* BI3 (P63/m), at 4 GPa: rev-vdW-DF2 hole mass (harmonic mean over directions) 0.615 m_e
* Lu2TaNbO8 (P-1), SL with (m, n) = (2, 2): DFT-r2SCAN hole mass (harmonic mean over directions) 1.815 m_e
* C4Br4S3 (P-1), +0.75% biaxial strain in the (010) plane: DFT (LDA) (remark: doubtful) hole mass (harmonic mean over directions) 3.590 m_e
* NaCu2VS4 (P-42m), uniaxial [110] strain of +2.4%, laterally clamped: GLLB-SC (remark: doubtful) hole mass (harmonic mean over directions) 0.824 m_e